Calculated properties

MnZnSi2O6 [C2/c], at 300 K by r²SCAN+U → cubic-to-harmonic force ratio in percent at classical thermal displacements 14, four-phonon percentage of the total scattering rate of heat-carrying phonons 8, wave-like tunneling share of κL in percent 11
ZnAuCuPd [F-43m] by DFT-r2SCAN → orbital-resolved DOS at EF for Pd 4d (eV⁻¹ per Pd atom) 0.25, orbital-resolved DOS at EF for Cu 3d (eV⁻¹ per Cu atom) 0.11, orbital-resolved DOS at EF for Au 5d (eV⁻¹ per Au atom) 0.084, orbital-resolved DOS at EF for Zn 3d (eV⁻¹ per Zn atom) 0.008
alpha-Al2O3 [R-3c], Ga on Al's site next to interstitial Cu by DFT-HSE06 (remark: the host may rearrange around Ga_Al–Cu_i(-1)) → (1-/1+) defect level above the top of the valence band 6.43 eV, (1-/1+) defect level below the bottom of the conduction band 1.68 eV
AlZn11Sr [C2/m] by DFT-r2SCAN → modulus of the aluminum nuclear quadrupole coupling e²Qq/h 1.93 MHz, max. NQR freq. (Al) 0.513 MHz
Zn2Au3Ag3 [Cmcm] by DFT-r2SCAN → Zn-site Vzz 4.64 ×10²¹ V/m², asymmetry parameter of the electric field gradient at Zn 0.57, modulus of the zinc nuclear quadrupole coupling e²Qq/h 13.7 MHz, max. NQR freq. (Zn) 3.89 MHz
Mg3As2 [Ia-3] by DFT-r2SCAN → static dielectric constant κ 11.7
CrFeCuTe4 [P4_122] by DFT-r2SCAN → Cu-site Vzz -0.42 ×10²¹ V/m², asymmetry parameter of the electric field gradient at Cu 0.95, modulus of the copper nuclear quadrupole coupling e²Qq/h 2.24 MHz, max. NQR freq. (Cu) 1.28 MHz, Fe-site Vzz -11.7 ×10²¹ V/m², asymmetry parameter of the electric field gradient at Fe 0.23
Pb3InAg4Ba2 [P-4m2] by DFT-PBEsol → formation energy -0.29 eV/atom
Tl2ThPuSe4 [P2/m] by r²SCAN+rVV10 → Th-site Vzz 9.30 ×10²¹ V/m², asymmetry parameter of the electric field gradient at Th 0.76, modulus of the thorium nuclear quadrupole coupling e²Qq/h 699 MHz, max. NQR freq. (Th) 192 MHz
MnSi2(1 0 -1) surface [C2/m], no spin by DFT-r2SCAN → surface energy σ 2.06 J/m^2
HfTeO5 [C2/c] by DFT-r2SCAN → stiffness coefficient c44 100 GPa, stiffness coefficient c55 185 GPa, stiffness coefficient c66 65.6 GPa, stiffness coefficient c15 167 GPa, stiffness coefficient c25 -55.0 GPa, stiffness coefficient c35 -30.7 GPa
Cu3Sn3S8 [R-3m] by DFT-r2SCAN → formation energy -0.43 eV/atom